Calculated properties

formula & symmetry & case & functional & remark & result \\
\hline
Cs2 F5 Mo1 O1 & I4mm & - & PBEsol0 & - & lowest optical phonon at the zone centre (negative if imaginary) 39.82 cm⁻¹ \\
BaMgZn & C2/m & - & r²SCAN & - & field gradient Vzz (Ba) -6.62 ×10²¹ V/m²; field gradient's asymmetry (Ba) 0.36; quadrupole coupling size (Ba) 37.8 MHz; highest NQR line (Ba) 19.3 MHz; field gradient Vzz (Mg) 1.05 ×10²¹ V/m²; field gradient's asymmetry (Mg) 0.48 \\
K2CuMnBr6 & I4/m & - & r2SCAN+U+rVV10 & - & electron density of states mass 2.3 m_e; effective density of conduction states at 300 K 8.9e+19 per cm³; distance to the next conduction band of its spin 3.52 eV; distance to the conduction bottom of the other spin 2.79 eV; hole mass 0.76 m_e; hole density of states mass 0.91 m_e \\
Ca2 O3 Zn1 & Immm & (1 0 0) face, d_slab = 9.7 Å & LDA+U & - & calculated band gap 1.56 eV \\
TaNi2/GaN(0001) interface & - & - & r2SCAN with HSE06 band edges & this method failed its lab check & electron barrier 0.89 eV; hole barrier 2.27 eV \\
FeSnRuO6 & P42nm & - & r2SCAN+U & - & magnetisation 0.23 T; spin polarisation at Fermi level -27 % \\
GdAlO3 perovskite & Pnma & - & Boltzmann equation in r2SCAN & without scattering by spins & ratio of the best direction's lattice thermal conductivity to the worst's at 300 K by the Boltzmann equation in r2SCAN 1.28; lattice thermal conductivity in r2SCAN at 300 K in the worst direction 8.60 W/(m K); mean lattice thermal conductivity at 300 K by the Boltzmann equation in r2SCAN 9.90 W/(m K) \\
orthorhombic perovskite neodymium gallium oxide & - & 300 K & r²SCAN & - & lattice thermal conductivity within one 100 nm grain (a) 3.7 W/(m K); lattice thermal conductivity within one 100 nm grain (b) 4.4 W/(m K); lattice thermal conductivity within one 100 nm grain (c) 4.3 W/(m K) \\